HfMoGe2 (R-3m)
functional: WC
density of states within about 0.2 eV of the Fermi energy: 0.617 states/eV per atom
mean magnitude of the group velocity on the Fermi surface: 2.955 10⁵ m/s

TiMo6Al (C2/m), neutral Mo vacancy (next to 3 Al, 10 Mo and 1 Ti), 24-atom cell, from the pure elements
functional: hybrid DFT (HSE06)
remark: doubtful: it includes the strain energy of another functional's geometry
formation energy E_f: 3.37 eV

Cr3P (Pm-3n)
functional: DFT (r2SCAN)
remark: With all its spins parallel, the crystal lies 0.16 meV per spin above this order in r2SCAN, which is far less than in the model. So its spins don't follow the model, and none of these values can be relied on
average chromium spin moment with its induced spin polarisation included: 0.28 μ_B

CaAg2CuF8 (I-4), on the lattice of BaAg2CuF8
functional: PBEsol+DMFT
theoretical bandgap energy: 0.00 eV

Cs₂NaCrF₆ (#166), at 300 K
functional: r²SCAN+U
phonon frequency below which 50% of the heat is carried for a grain size of 100 nm: 38 1/cm
phonon frequency below which 90% of the heat is carried for a grain size of 100 nm: 104 1/cm

I4/mmm WSi2(001) on Fm-3m MnO(100)
functional: r²SCAN+rVV10
remark: this method failed a lab check: work of separation
separation work: 2.26 J/m2

HgGe₂I₄ (#166)
functional: hybrid DFT (HSE06)
theoretical bandgap energy: 2.42 eV

Ti₃ZnIn₂ (#123)
functional: DFT (r2SCAN)
color coordinate L*: 76
a*: -1
CIELAB b* (+ yellow, − blue): 1
chroma (C*ab): 1